{"compound": "film of fcc Cu(111) on rhombohedral KYS2(0001), lattice match 4", "method": "r2SCAN+rVV10", "remark": "this method failed a lab check: work of separation", "work of separation [J/m²]": 0.342}
{"compound": "P63/mmc BN(0001) on I-42d CuAlS2(110), fit 2", "method": "r2SCAN+rVV10", "work of separation [J/m²]": 0.257, "shortest distance across [Å]": 3.21, "interface dipole [eV]": -0.166}
{"compound": "film of tetragonal TaP(101) on C15 PrMg2(111), lattice match 3", "method": "r2SCAN+rVV10", "work of separation [J/m²]": 3.27, "shortest distance across [Å]": 2.51, "contact potential [eV]": 2.37}
{"compound": "Au(001) deposited on PtCoO2(01−12)", "method": "r2SCAN+rVV10", "work of separation [J/m²]": 1.68, "work of adhesion (at most twice the metal's surface energy) [J/m²]": 1.68, "contact angle [degrees]": 78, "spacing [Å]": 1.95}
{"compound": "film of rhombohedral MgB9N(0001) on TiO2(101) [P42/mnm]", "method": "r2SCAN+rVV10", "work of separation [J/m²]": 2.08, "shortest distance across [Å]": 1.41, "interface dipole [eV]": -0.274}
{"compound": "film of fcc Pt(110) on cubic AgSbF6(110)", "method": "r2SCAN+rVV10", "remark": "this method failed a lab check: work of separation", "work of separation [J/m²]": 0.818}
{"compound": "film of cubic KMgF3(100) on tetragonal SrO2(001)", "method": "r2SCAN+rVV10", "work of separation [J/m²]": 0.470, "shortest distance across [Å]": 2.39, "interface dipole [eV]": 0.352}
{"compound": "F-43m CdSe(110) on F-43m TiNiSn(110)", "method": "r2SCAN+rVV10", "work of separation [J/m²]": 1.99, "shortest distance across [Å]": 2.36, "interface dipole [eV]": -0.02}
{"compound": "film of cubic TiC(100) on fcc Cu(111)", "method": "r2SCAN+rVV10", "work of separation [J/m²]": 2.46, "shortest distance across [Å]": 2.13, "contact potential [eV]": -0.339}
{"compound": "Pm-3m CuAu3(100) on I-42d CuBS2(110)", "method": "r2SCAN+rVV10", "remark": "this method failed a lab check: work of separation", "work of separation [J/m²]": 1.15}
{"compound": "Li(110) on NiGe(210) (MnP structure)", "method": "r2SCAN+rVV10", "remark": "this method failed its lab check", "work of separation [J/m²]": 2.14, "work of adhesion (at most twice the metal's surface energy) [J/m²]": 1.10, "contact angle [degrees]": 0}
{"compound": "film of orthorhombic CsPbBr3(010) on rock-salt NiO(100)", "method": "r2SCAN+rVV10", "work of separation [J/m²]": 0.665, "shortest distance across [Å]": 2.70, "interface dipole [eV]": 0.174}
{"compound": "film of rock-salt HoAs(100) on tetragonal Tb2O2Te(103)", "method": "r2SCAN+rVV10", "remark": "this method failed a lab check: work of separation", "work of separation [J/m²]": 1.51}
{"compound": "film of hcp Lu(0001) on tetragonal ZrO2(101)", "method": "r2SCAN+rVV10", "remark": "this method failed a lab check: work of separation", "work of separation [J/m²]": 2.65}
{"compound": "NiAl(110) deposited on NbB(111)", "method": "r2SCAN+rVV10", "work of separation [J/m²]": 3.64, "work of adhesion (at most twice the metal's surface energy) [J/m²]": 3.64, "contact angle [degrees]": 35, "spacing [Å]": 1.70}
{"compound": "Immm RbO(011) on C2/c Nb2O5(100)", "method": "r2SCAN+rVV10", "work of separation [J/m²]": 0.52, "shortest distance across [Å]": 2.81, "interface dipole [eV]": -3.10}
{"compound": "Ni(111) on Al-ended Nb2AlC(0001) (211 MAX structure)", "method": "r2SCAN+rVV10", "remark": "this method failed its lab check", "work of separation [J/m²]": 4.43, "work of adhesion (at most twice the metal's surface energy) [J/m²]": 4.43, "contact angle [degrees]": 37}
{"compound": "film of L12 NbIr3(110) on trigonal SrMg2As2(0001)", "method": "r2SCAN+rVV10", "remark": "this method failed a lab check: work of separation", "work of separation [J/m²]": 3.00}
{"compound": "film of orthorhombic perovskite NaMgF3(010) on cubic HfO2(110)", "method": "r2SCAN+rVV10", "work of separation [J/m²]": 1.33, "shortest distance across [Å]": 1.99, "interface dipole [eV]": 0.15}
{"compound": "Pnma Nb2C(100) on Fm-3m Cu(100)", "method": "r2SCAN+rVV10", "work of separation [J/m²]": 2.98, "shortest distance across [Å]": 2.57, "contact potential [eV]": -1.03}
{"compound": "Nb(110) deposited on MgF2(101)", "method": "r2SCAN+rVV10", "remark": "this method failed a lab check: a work of adhesion's change between two substrates", "work of separation [J/m²]": 0.850, "work of adhesion (at most twice the metal's surface energy) [J/m²]": 0.852, "contact angle [degrees]": 131}
{"compound": "film of monoclinic HfZrO4(10-2) [ferroelectric hafnia (210)] on c-BN(110), lattice match 2", "method": "r2SCAN+rVV10", "work of separation [J/m²]": 1.25, "shortest distance across [Å]": 1.47, "interface dipole [eV]": -1.19}
{"compound": "film of orthorhombic Sb2Se3(100) on half-Heusler HoAuSn(110)", "method": "r2SCAN+rVV10", "work of separation [J/m²]": 1.42, "shortest distance across [Å]": 2.66, "interface dipole [eV]": 0.494}
{"compound": "Pm-3m ScPt3(110) on I-43d Sc4C3(110)", "method": "r2SCAN+rVV10", "remark": "this method failed a lab check: work of separation", "work of separation [J/m²]": 3.85}